[LDA] Zn₄Se₅O₃ (P4̄3m): cell volume V = 197.1 Å³, number of atoms in the cell = 12, volume per atom = 16.42 Å³
[r2SCAN] ordered Hf₀.₅Zr₁.₅Ni (P4mm): unit cell volume = 109.9 Å³, number of atoms in the cell = 6
[TPSS] SnRuAs₂ (R3m): unit cell volume (hexagonal axes, 12 atoms) = 292.8 Å³, volume per atom = 24.40 Å³
[SCAN+rVV10] CaPN (P2₁/m): cell volume = 98.71 Å³, number of formula units Z = 2
[r2SCAN+rVV10] FeSi3P5 (P1): volume of the unit cell = 1136 Å³, number of atoms in the cell = 72, volume per atom = 15.78 Å³
[PBE] 3C-germanium carbide: volume of the unit cell = 97.79 Å³, number of atoms in the cell = 8
[Stillinger-Weber (force field)] HgZn₇S₆Te₂ (P3m1): volume of the conventional unit cell = 364.2 Å³, number of atoms in the cell = 16
[PET-OMAD-S (machine-learned potential)] Pb₄Sn₂S₃Te₃ (P3m1): volume of the conventional unit cell = 343.8 Å³, number of formula units Z = 1, volume per atom = 28.65 Å³
[GFN1-xTB (tight binding)] GeSi₃ (P4̄m2): conventional cell volume = 90.20 Å³, number of formula units Z = 1
[r2SCAN] ScPt₆Bi₂ (I4mm): conventional cell volume = 348.3 Å³, number of formula units Z = 2
[r2SCAN] ordered IrIn₀.₂Al₀.₈ (P4/mmm): cell volume V (10 atoms) = 141.1 Å³
[r2SCAN] Zr₄CoPdAs₂ (Pm): unit-cell volume (Z = 1) = 147.5 Å³
[HSE06] RhSn₂ (Fm3̄m): unit cell volume (Z = 4) = 253.0 Å³, volume per atom = 21.08 Å³
[PBEsol] NbNi₂CoAl₂ (Pmma): unit cell volume = 147.9 Å³, number of formula units Z = 2
[r2SCAN] lead(II) fluoride (P4₁2₁2): conventional cell volume = 211.7 Å³, number of atoms in the cell = 12, volume per atom = 17.64 Å³
[PET-MAD-S 1.6 (machine-learned potential)] ZrCu₂Hg (Fm3̄m): cell volume V = 255.9 Å³, number of formula units Z = 4
[HSE06] NbAu (P2₁/m): volume of the conventional unit cell = 70.25 Å³, number of formula units Z = 2
[PBEsol] BaMn₂Bi₂ (I4/mmm) (remark: not the ground state): volume of the conventional unit cell (10 atoms) = 271.6 Å³, volume per atom = 27.16 Å³
[LDA] wurtzite cadmium selenide: volume of the unit cell (Z = 2) = 107.7 Å³
[LDA] BaSrMgMoO6 (F-43m): unit cell volume (40 atoms) = 495.1 Å³
[LDA] Ge₄AlInN₂ (P6̄m2): unit cell volume = 130.9 Å³, number of atoms in the cell = 8
[r2SCAN] Ba₂Cu₃AgO₄ (C2/m): unit-cell volume = 340.3 Å³, number of formula units Z = 2
[r2SCAN] BeSiSb₂ (Amm2): unit-cell volume (Z = 8) = 791.3 Å³
[r2SCAN] BiOsSe (P2₁/c): unit cell volume (12 atoms) = 256.7 Å³
[PBEsol] Pb4SSe2Te (C2/m): unit cell volume = 461.7 Å³, number of atoms in the cell = 16, volume per atom = 28.86 Å³
[LDA] Ge₂BiSbTe₅ (R3m): unit-cell volume (hexagonal axes, 27 atoms) = 804.3 Å³
[r2SCAN+rVV10] zinc diarsenide (C222₁): unit cell volume = 287.0 Å³, number of formula units Z = 4, volume per atom = 23.92 Å³
[PBEsol] Co6Pd2FeNi (Amm2): cell volume V = 229.6 Å³, number of formula units Z = 2
[PBEsol] Ni₂BeSi (Fm3̄m): volume of the unit cell = 156.3 Å³, number of formula units Z = 4
[AM05] CsCl-type VRu: cell volume V (2 atoms) = 26.08 Å³
[PBEsol] ScAgO (P4/nmm): unit cell volume = 91.84 Å³, number of formula units Z = 2
[r2SCAN] La₃Ir₂Sn₄ (C2/m): unit cell volume (18 atoms) = 472.0 Å³